{"formula": "Li2S2O6·2H2O", "sg": "Pnma", "expt.": "Li2S2O6(H2O)2 (phase not stated): density = 2.158 g/cm³", "xc": "r²SCAN+rVV10", "energy above hull [meV/atom]": 29, "cohesive energy [eV/atom]": 4.12, "density [g/cm³]": 2.32}
{"formula": "TlPb2PuBr8", "sg": "#10", "xc": "r²SCAN+rVV10", "energy above hull [meV/atom]": 72, "cohesive energy [eV/atom]": 3.28, "density [g/cm³]": 5.66, "formation energy with spin-orbit coupling [eV/atom]": -1.204}
{"formula": "Y5Tc2O12", "sg": "#12", "xc": "r2SCAN", "energy above hull [meV/atom]": 0.0, "cohesive energy [eV/atom]": 6.71, "density [g/cm³]": 5.58}
{"formula": "Sn2VF6", "sg": "#15", "xc": "r²SCAN+U", "energy above hull [meV/atom]": 90, "density [g/cm³]": 4.81, "formation energy with spin-orbit coupling [eV/atom]": -2.532}
{"formula": "2H-WSe2", "sg": "P63/mmc", "expt.": "cohesive energy = 5.13 eV per atom (heats of formation), density = 9.32 g/cm³, formation enthalpy = -185.5 kJ/mol (powder, 298.15 K, fluorine combustion calorimetry)", "xc": "r²SCAN+rVV10", "energy above hull [meV/atom]": 0.0, "cohesive energy [eV/atom]": 5.21, "density [g/cm³]": 9.15, "formation energy with spin-orbit coupling [eV/atom]": -0.590}
{"formula": "CdRuF6", "sg": "#148", "xc": "r2SCAN", "energy above hull [meV/atom]": 0.0, "cohesive energy [eV/atom]": 3.76, "density [g/cm³]": 4.87}
{"formula": "magnesium chloride diammoniate", "sg": "#12", "xc": "r²SCAN+rVV10", "energy above hull [meV/atom]": 0.0, "cohesive energy [eV/atom]": 3.52, "density [g/cm³]": 1.78}
{"formula": "C10H15AuClOP", "sg": "#2", "xc": "r²SCAN+rVV10", "energy above hull [meV/atom]": 91, "cohesive energy [eV/atom]": 4.50, "density [g/cm³]": 2.41, "formation energy with spin-orbit coupling [eV/atom]": -0.235}